Formula & Symmetry & Case & Theory & Remark & Result \\
\hline
Sr₂GeTe₂S₂ & P2₁/m, No. 11 & - & r²SCAN+rVV10 & - & theoretical band gap 0.66 eV \\
Ba2Pd3AuSb4 & P-4m2 & (100) surface, ending in BaPd2Sb2 over BaPdAuSb2 & r²SCAN+rVV10 & - & work function 3.86 eV \\
zincblende zinc monoselenide & - & Zr_Zn, at the defect's most favorable μ limit & r²SCAN with HSE06 band edges & further charges may be stable & formation energy with Fermi level in mid gap 1.44 eV \\
SrPtIn₂ & Cmcm, No. 63 & - & DFT-r2SCAN & - & phonon energy below which half of the resistivity at 77 K lies 9.4 meV \\